Simulation summary

Within rVV10, YIn2SbTe6 (Pm) is found to have a volume of the conventional unit cell (Z = 1) of 343.2 Å³. Within r²SCAN, Ag3P11 (Cm) is found to have a cell volume of 574.8 Å³ and a number of atoms in the cell of 28. Pb4Te3Se (Pm-3m) was studied in PW91, where its volume of the unit cell (8 atoms) equals 270.9 Å³ and its volume per atom equals 33.86 Å³. HfTiVN3 (Imm2) was studied in TM, where its unit-cell volume (Z = 2) equals 120.1 Å³. Ti12O25 (C2/m) was studied in r²SCAN, where its volume of the unit cell (148 atoms) equals 1721 Å³. PbMn2SeTe2 (Imm2) was studied in LDA, where its cell volume (Z = 2) equals 376.7 Å³ and its volume per atom equals 31.39 Å³. Within r2SCAN+rVV10, HgZnSe2 (R3m) is found to have a unit cell volume (hexagonal axes) of 306.5 Å³ and a number of formula units Z of 3. Within r2SCAN+rVV10, Na2LiSb (P4/nmm) is found to have a cell volume (Z = 2) of 181.1 Å³.